Computed values

compound, space group, method, remark, result
RhNiY, "P-6m2, #187", r2SCAN meta-GGA, -, volume of the conventional unit cell 54.53 Å³; number of formula units Z 1
Lu2W3O12, P-421m, r2SCANh, -, volume of the conventional unit cell 554.2 Å³; number of atoms in the cell 34; volume per atom 16.30 Å³
Ga2CuIr4Mn, "P4/mmm, #123", PET-OMat-S (machine-learned potential), not the ground state, volume of the conventional unit cell (Z = 1) 110.3 Å³
InAl2N3, Cmc21, DFT (PBEsol), -, volume of the conventional unit cell (24 atoms) 286.3 Å³; volume per atom 11.93 Å³
ScTaO4 (scandium tantalate), "Cmc2_1, #36", MACE-MPA-0+D3(BJ) (machine-learned potential), -, volume of the conventional unit cell (24 atoms) 306.4 Å³
AgRbO2, "Cmcm, #63", r2SCAN meta-GGA, -, volume of the conventional unit cell 338.9 Å³; number of formula units Z 4
MgCd2Zn2O5, Imm2, PET-OMat-S (machine-learned potential), -, volume of the conventional unit cell 281.3 Å³; number of formula units Z 2; volume per atom 14.06 Å³
ZrHfSr2O6, "P4/mmm, #123", SevenNet-0 (machine-learned potential), -, volume of the conventional unit cell 145.0 Å³; number of formula units Z 1
Cu2IrTa, "I4/mmm, #139", r2SCAN meta-GGA, -, volume of the conventional unit cell (Z = 2) 110.2 Å³; volume per atom 13.78 Å³
TiZrN2, "P4/mmm, #123", DFT (PBE), -, volume of the conventional unit cell 43.99 Å³; number of atoms in the cell 4
SnIn6Sr2, "P-3m1, #164", MACE-MPA-0 (machine-learned potential), -, volume of the conventional unit cell 268.8 Å³; number of formula units Z 1; volume per atom 29.87 Å³
Pb3La5C, "P6_3/mcm, #193", r2SCAN meta-GGA, -, volume of the conventional unit cell (Z = 2) 560.9 Å³; volume per atom 31.16 Å³
CuAu-type GaInAs2, -, PBEsol+SOC, -, volume of the conventional unit cell 101.3 Å³; number of atoms in the cell 4
CaBa2S3, "P-3m1, #164", HISS, -, volume of the conventional unit cell (Z = 1) 175.9 Å³
Ru2Nb2CN2, "Imm2, #44", HSE03, -, volume of the conventional unit cell 155.4 Å³; number of atoms in the cell 14
SnPdAgAu, "P3m1, #156", DFT (PBEsol), -, volume of the conventional unit cell 81.09 Å³; number of atoms in the cell 4
In4NPAs2, "P3m1, #156", DFT (PBEsol), -, volume of the conventional unit cell (8 atoms) 192.7 Å³
RuCo2Ag, P3m1, DFT (PBEsol), -, volume of the conventional unit cell 51.29 Å³; number of formula units Z 1
Ag2CsBr3, "Cmcm, #63", SevenNet-l3i5 (machine-learned potential), -, volume of the conventional unit cell 897.6 Å³; number of formula units Z 4; volume per atom 37.40 Å³
Al5GaP6, "Pmm2, #25", DFT (PBEsol), -, volume of the conventional unit cell (Z = 1) 245.0 Å³; volume per atom 20.42 Å³
YMn8Zn3, I41/amd, DFT (PBE), -, volume of the conventional unit cell 636.5 Å³; number of formula units Z 4
Au3TlS2, "R-3m, #166", r2SCAN+rVV10, -, "volume of the conventional unit cell (hexagonal axes, 18 atoms) 491.0 Å³; volume per atom 27.28 Å³"
Gd4Co3Ga16, P4/mmm, r2SCAN meta-GGA, -, volume of the conventional unit cell (23 atoms) 397.9 Å³
LiMg7Te7Cl, P-4, r2SCAN+rVV10, -, volume of the conventional unit cell 2072 Å³; number of atoms in the cell 64; volume per atom 32.38 Å³
In3Sr2N2, "C2/m, #12", r2SCAN meta-GGA, -, volume of the conventional unit cell (Z = 4) 617.7 Å³
SnInCu, "P4_2/mmc, #131", r2SCAN meta-GGA, -, volume of the conventional unit cell (Z = 2) 128.4 Å³
CuGaO2, P-6m2, MACE-MPA-0 (machine-learned potential), -, volume of the conventional unit cell 46.26 Å³; number of formula units Z 1; volume per atom 11.57 Å³
PuOI, P4/nmm, rVV10, -, volume of the conventional unit cell (6 atoms) 149.6 Å³
CdBrCl, "Pnma, #62", r2SCAN meta-GGA, -, volume of the conventional unit cell (Z = 4) 339.7 Å³
HfTa4Mo, Amm2, TM, -, volume of the conventional unit cell 215.6 Å³; number of formula units Z 2; volume per atom 17.97 Å³
GaCo4Be2Ge, "R-3m, #166", PET-OMat-S (machine-learned potential), -, volume of the conventional unit cell (hexagonal axes) 249.2 Å³; number of formula units Z 3
TiOF (titanium(III) oxyfluoride), "P4_2/m, #84", r2SCAN meta-GGA, -, volume of the conventional unit cell (12 atoms) 136.8 Å³